{"formula": "TbTiSi (terbium titanium silicide)", "sg": "P4/nmm", "xc": "DFT (r2SCAN)", "unit cell volume [Å³]": 124.6, "number of formula units Z": 2}
{"formula": "Ti5V7 intermetallic", "sg": "P-3m1", "xc": "DFT (PBEsol)", "cell volume V (12 atoms) [Å³]": 175.0}
{"formula": "NaGdSSe", "sg": "R3m", "xc": "SevenNet-0 (machine-learned potential)", "unit-cell volume (hexagonal axes) [Å³]": 301.4, "number of formula units Z": 3}
{"formula": "beta-cristobalite silica", "sg": "I-42d", "xc": "Tersoff (force field)", "volume of the conventional unit cell [Å³]": 191.3, "number of atoms in the cell": 12}
{"formula": "rock-salt YBi", "sg": "Fm-3m", "xc": "DFT (r2SCAN)", "unit cell volume [Å³]": 252.6, "number of atoms in the cell": 8}
{"formula": "niobium", "sg": "Fm-3m", "xc": "SevenNet-0 (machine-learned potential)", "unit cell volume [Å³]": 75.60, "number of atoms in the cell": 4, "volume per atom [Å³]": 18.90}
{"formula": "TiMoCAs", "sg": "P-6m2", "xc": "DFT (r2SCAN)", "cell volume V (8 atoms) [Å³]": 105.3, "volume per atom [Å³]": 13.16}
{"formula": "CaTiIrAl", "sg": "P4222", "xc": "PET-OMAD-S (machine-learned potential)", "unit cell volume [Å³]": 267.3, "number of formula units Z": 4}